hybrid DFT (HSE06) run on Hf3TiO8 in P-1, Cr on Hf's site, site 2i at 0.22 0.79 0.77 finished: ε(−2/−1) − Ev = 3.75 eV, Ec − ε(−2/−1) = 0.91 eV